## Ca7Sn2GeN2 (space group Cmmm), neutral Ca vacancy (site 2 of 4), 24-atom cell, from the pure elements
r²SCAN+SOC results
remark: doubtful: it includes the strain energy of another functional's geometry
formation enthalpy: 2.80 eV

## C14H20MnN2O10 (space group P-1)
r²SCAN+rVV10 results
effective valence band density of states (300 K): 5.6e+20 per cm³
valence-band separation E$_{v1}$ − E$_{v2}$ within the VBM spin channel: 0.01 eV
ΔE to VB top of opposite spin: 1.62 eV

## HgIn(01$\bar{1}$2) (R$\bar{3}$m) on AlSb(110) (F$\bar{4}$3m)
r²SCAN+rVV10 results
remark: this method failed a lab check: work of separation
work of separation: 0.732 J/m^2

## kyawthuite (BiSbO$_{4}$)
MS2 results
ΔE$_{f}$: -1.41 eV/atom

## Zn$_{2}$In$_{2}$S$_{5}$ (space group R3m, no. 160), on the r2SCAN+rVV10 structure
r²SCANh results
calculated band gap: 0.88 eV
experimental value: band gap 2.5 eV (IIIa, 300 K, direct, E perpendicular to c, reflection)

## La$_{4}$Mg$_{3}$Al (space group R$\bar{3}$m, no. 166)
r2SCAN results
ε$_{2}$^inter(0.5 eV): 35
ε$_{2}$^inter(0.75 eV): 24
ε$_{2}$^inter(1 eV): 35
ε$_{2}$^inter(1.25 eV): 35
ε$_{2}$^inter(1.5 eV): 29
ε$_{2}$^inter(2 eV): 21

## Ta$_{2}$MnPd$_{9}$ (space group P4/mmm, no. 123)
r2SCAN results
DOS(E$_{F}$): 0.21 per eV per atom

## CuAlS2 (space group P-4m2), at 300 K
r2SCAN results
κ$_{L}$ along a in a single 100 nm grain: 5.9 W m⁻¹ K⁻¹
lattice thermal conductivity along the b axis within a single 100 nm grain: 5.9 W m⁻¹ K⁻¹
single-grain lattice thermal conductivity κ$_{l}$ (c axis, 100 nm grain): 2.8 W m⁻¹ K⁻¹

## tetragonal Ba$_{2}$YCu$_{3}$O$_{6}$ (space group P4/mmm, no. 123), at 600 K
r2SCAN results
phonon thermal conductivity: 2.1 W m⁻¹ K⁻¹
isotopically pure lattice thermal conductivity: 2.1 W m⁻¹ K⁻¹
lattice contribution to the thermal conductivity with 100 nm grains: 1.8 W m⁻¹ K⁻¹
lattice heat diffusivity: 0.77 mm²/s
C$_{V}$: 2.70 MJ/(m³ K)
anharmonic phonon line width in % of frequency (heat-capacity-weighted average): 7.4

## ordered Mg$_{0.2}$Hg$_{0.8}$Se (space group I$\bar{4}$m2, no. 119), on the lattice of MgHg4S5
HSE06 results
calculated band gap: 0.68 eV

## B$_{3}$N$_{3}$H$_{3}$Br$_{3}$ (space group Pnma, no. 62)
r²SCAN+rVV10 shifted to the HSE06 gap results
direct-transition absorption onset at α = 1 × 10⁴ cm⁻¹: 6.39 eV
calculated optical absorption onset relative to E$_{g}$: 0.18 eV
direct-transition absorption onset at α = 10 × 10⁴ cm⁻¹: 6.66 eV
α$_{dir}$(589 nm): 0.00 per μm
ideal solar cell efficiency for a 0.5 μm thick absorber with direct absorption only: 0.0 %

## B8 BaO, -1% biaxial strain in the (10-10) plane
vdW-DF2 results
lowest optical-branch frequency at the BZ center (negative for an imaginary mode): 76.41 cm⁻¹

## MgRuGa (space group Pmmm, no. 47), +0.8% biaxial strain in the (100) plane
vdW-DF-C09 results
lowest optical-branch frequency at the BZ center (negative for an imaginary mode): 144.1 cm⁻¹

## Ag$_{8}$Al (space group C2/m, no. 12)
r2SCAN results
remark: doubtful
near-Fermi-level density of states (DOS, window half-width ≈ 0.2 eV): 0.228 states/eV per atom

## CrN (space group Cmcm, no. 63)
r2SCAN results
ratio of bulk modulus to shear modulus: 1.33
longitudinal sound velocity: 9.25 km s⁻¹
transverse wave speed c$_{T}$: 5.67 km s⁻¹
average speed of sound: 6.26 km s⁻¹
T$_{Debye}$: 901 K
minimum phonon thermal conductivity: 2.7 W m⁻¹ K⁻¹

## In2ZrF6 (space group C2/m), (010) surface, 15.5 Å film
r2SCAN results
surface electron affinity (EA): 3.43 eV

## Nb$_{3}$C$_{2}$P (space group P6$_{3}$/mmc, no. 194)
r2SCAN results
bulk modulus K: 258 GPa

## La$_{3}$Mg$_{7}$Zn$_{4}$ (space group C2/m, no. 12)
r2SCAN results
bulk modulus K: 47 GPa

## Ti$_{17}$O$_{32}$ (space group I$\bar{4}$m2, no. 119)
r²SCAN, for its lowest face results
surface energy γ: 0.73 J/m^2
work function Φ: 4.33 eV

## RhO(PO$_{4}$) (space group C2/c, no. 15)
r2SCAN results
Rh-4d N(E$_{F}$) per eV per Rh atom: 0.78
P-3p N(E$_{F}$) per eV per P atom: 0.009
O-2p N(E$_{F}$) per eV per O atom: 0.23

## CuInSe$_{2}$(110) (I$\bar{4}$2d)/InGaAs$_{2}$(112) (P$\bar{4}$m2) [zincblende (110)] heterointerface, lattice match 2
HSE06 results
remark: not checked against measurements
VBO (CuInSe$_{2}$ relative to InGaAs$_{2}$): -0.24 eV
CBO (CuInSe$_{2}$ relative to InGaAs$_{2}$): -0.09 eV

## Ba$_{2}$Rh$_{2}$Ga (space group R$\bar{3}$m, no. 166)
r2SCAN results
near-Fermi-level density of states (DOS, window half-width ≈ 0.2 eV): 0.553 states/eV per atom

## Sr$_{4}$Cd$_{3}$Si$_{5}$ (space group P6$_{3}$/mmc, no. 194), (11$\bar{2}$2) surface plane
r2SCAN results
work function Φ: 3.35 eV

## K$_{2}$NiPbN$_{6}$O$_{12}$ (space group Fm$\bar{3}$, no. 202), point defect C$_\text{N}$, 1 in 12
PBEsol results
total spin magnetic moment of the cell: 3 Bohr magnetons
highest spin magnetic moment among all atomic sites: 1.352 Bohr magnetons

## CaSc$_{2}$Se$_{4}$ (space group P2/m, no. 10), holes
r²SCAN with spin–orbit coupling results
remark: The undoped crystal's own electrons and holes change the coefficient by 10 μV/K or more up to 10¹⁸ per cm³ at 900 K, and the second set's often at heavier doping and lower temperature too. Those values hang on the gap, and on giving electrons and holes the same relaxation time. r2SCAN usually makes a gap too narrow. HSE06 gives these bands a gap of 1.42 eV
maximum PF/τ at 300 K with a Seebeck coefficient of at least 100 μV/K in magnitude: 3.3 ×10¹⁰ W/(m K² s)

## In$_{2}$MoO$_{3}$ (space group P2$_{1}$/c, no. 14)
r2SCAN results
ΔE$_{f}$: -1.52 eV/atom

## Mg2P2Se6 (space group R-3), at 600 K
r²SCAN+rVV10 results
median MFP of heat-carrying phonons: 24 nm
median phonon group velocity (heat-carrying modes): 2.4 km s⁻¹
thermal-conductivity-weighted median phonon lifetime: 8.3 ps

## NbW2Mo (space group Fm-3m)
r2SCAN results
calculated band gap with SOC: 0.00 eV

## Mn$_{2}$Pt$_{9}$In (space group P4/mmm, no. 123)
r2SCAN results
average volume of manganese atoms by Bader partitioning: 9.6 Å3
average volume of platinum atoms by Bader partitioning: 16.9 Å3
average volume of indium atoms by Bader partitioning: 12.7 Å3

## Ba$_{3}$Bi$_{2}$O$_{7}$ (space group I4/mmm, no. 139)
r2SCAN results
D(E$_{F}$) with spin-orbit interaction: 0.15 per eV per atom

## CaCu2Sb2 (space group I4/mmm)
r2SCAN results
CIELAB lightness L*: 73
a* (CIELAB colour): -2
CIELAB b*: -6
CIELAB chroma C*: 6

## SrCaAgZn (space group F-43m)
r2SCAN results
average interband dielectric loss factor ε″ over the 800–2500 nm band: 11